Computed values

At the r²SCAN level, In2Ga5Sb7 (R3m, #160) shows a volume of the conventional unit cell (hexagonal axes) of 1288 Å³ and a number of formula units Z of 3.
According to r²SCAN+rVV10, Na2Mo3As3 (P-6m2, #187) has a volume of the conventional unit cell of 332.5 Å³ and a number of atoms in the cell of 16.
According to GGA-PBE, Co2Pd5Cu21 (P4/mmm) has a volume of the conventional unit cell of 352.5 Å³, a number of atoms in the cell of 28 and a volume per atom of 12.59 Å³.
According to r²SCAN, CsPtIO6 (P312, #149) has a volume of the conventional unit cell (Z = 1) of 160.2 Å³.